{"compound": "orthorhombic LaRh (010)/cubic cadmium sulfide (110)", "method": "r2SCAN+rVV10", "shortest interatomic distance across the interface [Å]": 2.76, "interface dipole Δ [eV]": -2.22}
{"compound": "NbS3-I", "system": "interstitial H atom", "method": "r2SCAN+rVV10 with HSE06 band edges", "remark": "further charges may be stable", "transition level (+/-) above Ev [eV]": 0.54, "transition level (+/-) below Ec [eV]": 0.55}
{"compound": "tetragonal Bi3O2S3", "space_group": "I4/mmm", "system": "S monovacancy, site 4e, (x, y, z) = (0, 0, 0.48), μ limit with the lowest defect E_form", "method": "r2SCAN+rVV10 with HSE06 band edges", "E_form at the VBM (q = +2) [eV]": 0.59, "E_form at the VBM (q = +1) [eV]": 0.45, "E_form at the VBM (q = 0) [eV]": 0.30}
{"compound": "NiAs on CdS(000-1)", "method": "r2SCAN with HSE06 band edges", "remark": "this method failed a lab check: a barrier's change between two contacts on one III–V crystal; this method failed a lab check: a barrier's change between two nitrides or other such compounds on Si or Ge", "n-SBH [eV]": 0.48, "p-SBH [eV]": 1.68}
{"compound": "monoclinic PtCs2I4Cl2", "space_group": "C2/m", "method": "HSE06", "calculated band gap [eV]": 1.50}
{"compound": "tetragonal CoLiAs", "space_group": "P4/nmm", "method": "r²SCAN", "unscreened plasma frequency [eV]": 3.16, "rms electron group velocity at EF [×10⁵ m/s]": 3.20, "product of resistivity and mean free path [×10⁻¹⁶ Ω m²]": 17.1, "lowest free-carrier plasma energy [eV]": 2.06, "Drude plasma energy (maximum over directions) [eV]": 3.59, "ρ0λ along the best axis [×10⁻¹⁶ Ω m²]": 13.1}
{"compound": "tetragonal GaCo2Ti5C5", "space_group": "P4/mmm", "system": "double counting: fixed, bands: r2scan, kelvin: 600", "method": "r2SCAN+DMFT at 600 K with a fixed double counting, paramagnetic", "DMFT gap in the paramagnetic phase [eV]": 0.0, "DMFT mass renormalization": 1.50, "DMFT-calculated electronic heat capacity coefficient per f.u. [mJ/(mol K²)]": 15.8, "largest long-time local moment (z component, paramagnetic DMFT) [μ_B]": 0.33, "maximum instantaneous local moment along a single axis (DMFT) [μ_B]": 1.49}
{"compound": "tetragonal Mn2V3", "space_group": "P4/mmm", "method": "r²SCAN", "mean atoms-in-molecules (AIM) charge on V [e]": 0.43, "mean atoms-in-molecules (AIM) charge on Mn [e]": -0.65}
{"compound": "Fm-3m Cu(111) on P63/mmc BN(0001), fit 2", "method": "r2SCAN+rVV10", "remark": "this method failed a lab check: work of separation", "work of separation W_sep [J/m²]": 0.469}
{"compound": "tetragonal Sn2BeMgP4", "space_group": "I-4", "system": "n-type conduction", "method": "r2SCAN+SOC", "maximum PF/τ at 300 K [×10¹⁰ W/(m K² s)]": 15, "maximum PF/τ at 600 K [×10¹⁰ W/(m K² s)]": 53, "maximum PF/τ at 900 K [×10¹⁰ W/(m K² s)]": 94}
{"compound": "trigonal Cu8MgSc3", "space_group": "P3m1", "method": "r²SCAN", "ε2 at 0.5 eV excluding the intraband (Drude) term": 112, "ε2 at 0.75 eV excluding the intraband (Drude) term": 62, "ε2 at 1 eV excluding the intraband (Drude) term": 46, "ε2 at 1.25 eV excluding the intraband (Drude) term": 27, "ε2 at 1.5 eV excluding the intraband (Drude) term": 20, "ε2 at 2 eV excluding the intraband (Drude) term": 14}
{"compound": "orthorhombic CuRh4Nb3", "space_group": "Pmma", "method": "r²SCAN", "real dielectric function ε1(633 nm)": -0.33, "imaginary permittivity ε″ at 633 nm": 33}